Simulation summary

OFR2 gives Au2TeS (space group No. 36) (remark: doubtful: it relaxed to a cell whose proportions differ from the given one's by over 8%) a unit cell volume of 390.4 Å³, a number of formula units Z of 4 and a volume per atom of 24.40 Å³.
r²SCAN+rVV10 predicts that P15S2 (space group No. 7) has a unit cell volume (Z = 4) of 1441 Å³.
HSE06+D3(BJ) predicts that C2H3N (space group P21/c) has a unit cell volume (24 atoms) of 245.5 Å³ and a volume per atom of 10.23 Å³.
r²SCAN+U gives HfTi3O5 (space group P21/c) a unit cell volume of 827.3 Å³ and a number of formula units Z of 8.
DFT (PBEsol) predicts that CaYC4 (space group No. 65) has a unit cell volume of 168.7 Å³, a number of formula units Z of 2 and a volume per atom of 14.06 Å³.
DFT (PBEsol) predicts that TiPtRu2 (space group No. 123) has a unit cell volume of 56.15 Å³, a number of atoms in the cell of 4 and a volume per atom of 14.04 Å³.
rev-vdW-DF2 predicts that ordered Si2Se0.25S0.75 (space group No. 8) (remark: doubtful: it relaxed to a cell whose proportions differ from the given one's by over 8%) has a unit cell volume of 520.3 Å³ and a number of atoms in the cell of 24.
MACE-MPA-0 (machine-learned potential) predicts that ordered AuAl1.25Ga0.75 (space group No. 215) has a unit cell volume (12 atoms) of 226.9 Å³.
SevenNet-0 (machine-learned potential) gives BaAg2BSe4 (space group I-42m) a unit cell volume of 400.8 Å³ and a number of atoms in the cell of 16.
DFT (PBE) gives CsAgF3 perovskite a unit cell volume (20 atoms) of 380.2 Å³ and a volume per atom of 19.01 Å³.
PET-OMAD-S (machine-learned potential) predicts that ordered Ga0.25Al0.75P0.5As0.5 (space group No. 160) has a unit cell volume (hexagonal axes, 24 atoms) of 517.6 Å³ and a volume per atom of 21.57 Å³.
r2SCAN meta-GGA predicts that V2Fe2Co3 (space group No. 160) has a unit cell volume (hexagonal axes) of 250.1 Å³ and a number of atoms in the cell of 21.
r2SCAN meta-GGA predicts that V3Cr5 (space group No. 123) has a unit cell volume of 102.0 Å³, a number of formula units Z of 1 and a volume per atom of 12.75 Å³.
DFT-LDA predicts that TiNi2In (space group Fm-3m) has a unit cell volume (Z = 4) of 213.6 Å³.
r2SCAN meta-GGA predicts that PtPb2 (space group No. 140) has a unit cell volume (12 atoms) of 286.1 Å³.
r²SCAN+U predicts that CaMg24Zn3Ni4O32 (space group I4/mmm) has a unit cell volume of 1213 Å³, a number of formula units Z of 2 and a volume per atom of 9.480 Å³.
DFT (PBEsol) gives YHO2 (space group P21/m) a unit cell volume of 86.47 Å³ and a number of atoms in the cell of 8.
PET-OMat-S (machine-learned potential) predicts that ZrNbZn2 (space group No. 38) has a unit cell volume (Z = 2) of 141.8 Å³.
r2SCAN meta-GGA predicts that ordered Zn0.5Hg0.5S0.25Se0.5Te0.25 (space group No. 38) has a unit cell volume of 424.8 Å³ and a number of atoms in the cell of 16.
r2SCAN meta-GGA gives ZnHfN2 (space group P3m1) a unit cell volume of 48.19 Å³ and a number of atoms in the cell of 4.
optPBE-vdW predicts that Mn2Fe2PdPt (space group No. 10) (remark: not the ground state) has a unit cell volume of 85.10 Å³ and a number of formula units Z of 1.
r2SCAN meta-GGA predicts that orthorhombic copper germanium selenide has a unit cell volume of 258.9 Å³ and a number of atoms in the cell of 12.
r2SCAN meta-GGA gives CdTi2Te4 (space group No. 227) a unit cell volume of 1674 Å³ and a number of formula units Z of 8.
PET-OMAD-S (machine-learned potential) predicts that In2Ga2P3Sb (space group No. 35) has a unit cell volume of 394.7 Å³, a number of formula units Z of 2 and a volume per atom of 24.67 Å³.
r2SCAN meta-GGA predicts that Ag5Zn4Al (space group No. 123) has a unit cell volume (Z = 1) of 156.0 Å³.
DFT (PBEsol) gives Ca4Ni4Si3Ge (space group No. 146) a unit cell volume (hexagonal axes) of 678.9 Å³, a number of formula units Z of 3 and a volume per atom of 18.86 Å³.
r2SCAN meta-GGA predicts that Y2CoSe (space group No. 63) has a unit cell volume (16 atoms) of 365.0 Å³ and a volume per atom of 22.81 Å³.
r2SCAN meta-GGA gives YAgO (space group Cmce) a unit cell volume (Z = 8) of 441.1 Å³.
PET-OMat-S (machine-learned potential) gives Ta2CoCu (space group No. 38) (remark: doubtful: it relaxed to a cell whose proportions differ from the given one's by over 8%) a unit cell volume of 117.7 Å³ and a number of formula units Z of 2.
PET-OMAD-S (machine-learned potential) gives 1T-palladium diselenide a unit cell volume of 57.06 Å³, a number of atoms in the cell of 3 and a volume per atom of 19.02 Å³.
r2SCAN meta-GGA predicts that KAgZnO2 (space group No. 12) has a unit cell volume of 310.6 Å³ and a number of atoms in the cell of 20.
DFT (PBEsol) gives Fe4Co3Pt (space group P4/mmm) a unit cell volume (Z = 1) of 93.57 Å³.